First-principles data

Within r²SCAN+D4, the La-Mg-Cd compound La2MgCd (P4/mmm) is found to have a unit cell volume of 121.7 Å³ and a number of formula units Z of 1.
the Hf-Pd-Zn-Pb compound Hf9PdZn3Pb (Amm2) was studied in r²SCAN+rVV10, where its cell volume (Z = 4) equals 1128 Å³ and its volume per atom equals 20.14 Å³.
Nb2CrMn3 (R-3m) was studied in DFT (r2SCAN), where its conventional cell volume (hexagonal axes) equals 254.9 Å³ and its number of atoms in the cell equals 18.
Within MACE-MPA-0 (machine-learned potential), the Mn-Ni-Sn compound Mn3Ni3Sn2 (Pm) is found to have a unit-cell volume (Z = 1) of 114.0 Å³.
WGeSi (Amm2) was studied in DFT (r2SCAN), where its volume of the conventional unit cell (24 atoms) equals 341.8 Å³ and its volume per atom equals 14.24 Å³.
Ba3Au2Zn2As4 (P-3m1) was studied in hybrid DFT (HSE06), where its unit-cell volume (11 atoms) equals 289.6 Å³.
Within optPBE-vdW, the La-Pt-Hg-Sn compound La2Pt3HgSn4 (P-4m2) is found to have a conventional cell volume of 242.9 Å³ and a number of atoms in the cell of 10.
Within SevenNet-l3i5 (machine-learned potential), wurtzite AlP (P63mc) is found to have a volume of the conventional unit cell (4 atoms) of 83.44 Å³.
Within DFT-PBE, MgCu2Sn (P63/mmc) is found to have a cell volume V of 135.7 Å³, a number of formula units Z of 2 and a volume per atom of 16.96 Å³.
Ir4PbGe3 (iridium lead germanide) (Pm) was studied in PET-OMAD-S (machine-learned potential), where its volume of the conventional unit cell equals 133.9 Å³, its number of atoms in the cell equals 8 and its volume per atom equals 16.74 Å³.
Within EAM (force field), the Ti-Ta-Co compound TiTa3Co8 (P3m1) is found to have a cell volume V (Z = 1) of 156.2 Å³ and a volume per atom of 13.01 Å³.
Within hybrid DFT (HSE06), the Ba-Zn-Pb compound BaZnPb6 (P4/mmm) is found to have a unit-cell volume of 268.8 Å³, a number of atoms in the cell of 8 and a volume per atom of 33.60 Å³.
Mg2Cd3Te5 (R3m) was studied in SevenNet-0 (machine-learned potential), where its cell volume V (hexagonal axes) equals 1067 Å³, its number of formula units Z equals 3 and its volume per atom equals 35.57 Å³.
Within DFT-PBEsol, CuZnS2 (copper zinc sulfide) (P-4m2) is found to have a unit cell volume (Z = 1) of 71.89 Å³.
BeCd2HgS4 (beryllium cadmium mercury sulfide) (I-42m) was studied in PET-OMat-S (machine-learned potential), where its volume of the unit cell equals 363.4 Å³ and its number of formula units Z equals 2.
3R-WS2 (R3m) was studied in DFT (LDA), where its volume of the unit cell (hexagonal axes) equals 154.7 Å³ and its number of formula units Z equals 3.
MgSn2S4 (Fd-3m) was studied in r²SCAN+rVV10, where its unit cell volume (56 atoms) equals 1309 Å³.
CaCu9Ag2 (R-3m) was studied in DFT (r2SCAN), where its unit cell volume (hexagonal axes) equals 504.4 Å³, its number of formula units Z equals 3 and its volume per atom equals 14.01 Å³.
Within DFT (r2SCAN), CdGePBi (I212121) is found to have a conventional cell volume of 446.5 Å³ and a number of atoms in the cell of 16.
Within hybrid DFT (HSE06), the Zr-Mo-Ni compound Zr2Mo3Ni (R-3m) is found to have a conventional cell volume (hexagonal axes) of 304.7 Å³, a number of atoms in the cell of 18 and a volume per atom of 16.93 Å³.
Within PET-OMat-S (machine-learned potential), CdIBr (P4/nmm) is found to have a unit cell volume of 199.8 Å³ and a number of atoms in the cell of 6.
Mg2ZnGa (Amm2) was studied in DFT (r2SCAN), where its unit cell volume equals 147.3 Å³, its number of formula units Z equals 2 and its volume per atom equals 18.41 Å³.
Au8SiGeO8 (P-4) was studied in DFT-PBEsol, where its volume of the unit cell equals 274.7 Å³ and its number of formula units Z equals 1.
Within r²SCAN+rVV10, Sc5Bi4Te (scandium bismuth telluride) (I4/m) is found to have a unit-cell volume (Z = 2) of 528.8 Å³.
the Fe-Ir compound Fe8Ir (C2/m) was studied in MACE-MPA-0 (machine-learned potential), where its unit cell volume equals 221.7 Å³ and its number of formula units Z equals 2.
Ga7P3AsSb3 (Imm2) was studied in PET-OMAD-S (machine-learned potential), where its unit cell volume equals 549.6 Å³, its number of formula units Z equals 2 and its volume per atom equals 19.63 Å³.
Within SCAN, MgLaYO4 (magnesium lanthanum yttrium oxide) (I4mm) is found to have a unit-cell volume of 177.4 Å³, a number of atoms in the cell of 14 and a volume per atom of 12.67 Å³.
the Li-Sr-Rh compound LiSr3Rh (P63/mmc) was studied in r²SCAN+rVV10, where its unit cell volume equals 383.6 Å³ and its number of formula units Z equals 2.
Within DFT-PBEsol, NbNiMo4 (Cmmm) is found to have a cell volume of 179.9 Å³ and a number of formula units Z of 2.
Within PET-OMAD-S (machine-learned potential), ordered PdSe0.25S1.75 (R3) is found to have a volume of the unit cell (hexagonal axes, 36 atoms) of 616.1 Å³ and a volume per atom of 17.11 Å³.
Within DFT (r2SCAN), ordered IrSn0.5Ge0.5 (Pmmn) is found to have a cell volume (8 atoms) of 140.2 Å³.
Within DFT (r2SCAN), LuO(OH) (lutetium oxyhydroxide) (P21/m) is found to have a conventional cell volume of 82.64 Å³, a number of formula units Z of 2 and a volume per atom of 10.33 Å³.